{"formula": "orthorhombic tantalum tungsten titanium carbide (TaWTi2C4)", "sg": "#25", "xc": "r2SCAN", "volume of the conventional unit cell (Z = 1) [Å³]": 87.19}
{"formula": "monoclinic gallium aluminum arsenide (GaAl4As5)", "sg": "#8", "xc": "MACE-MPA-0 (machine-learned potential)", "volume of the unit cell [Å³]": 468.9, "number of atoms in the cell": 20, "volume per atom [Å³]": 23.44}
{"formula": "rhombohedral NaPO2NH", "sg": "#148", "xc": "r2SCAN", "volume of the unit cell (hexagonal axes) [Å³]": 1213, "number of formula units Z": 18}
{"formula": "Sc2Ni6C", "sg": "P4/mmm", "xc": "r2SCAN", "unit cell volume [Å³]": 105.8, "number of formula units Z": 1}
{"formula": "tetragonal Sc-Co-Pt compound Sc5Co4Pt", "sg": "#123", "xc": "PBEsol", "unit cell volume [Å³]": 151.4, "number of formula units Z": 1, "volume per atom [Å³]": 15.14}
{"formula": "trigonal actinium aluminum germanide (AcAl2Ge2)", "sg": "#164", "xc": "r2SCAN", "volume of the unit cell [Å³]": 118.8, "number of formula units Z": 1, "volume per atom [Å³]": 23.77}
{"formula": "monoclinic La-Ir compound La5Ir2", "sg": "#15", "xc": "r2SCAN", "conventional cell volume (28 atoms) [Å³]": 857.6}
{"formula": "orthorhombic InGaPSb", "sg": "#25", "xc": "vdW-DF-cx", "unit cell volume [Å³]": 110.6, "number of atoms in the cell": 4}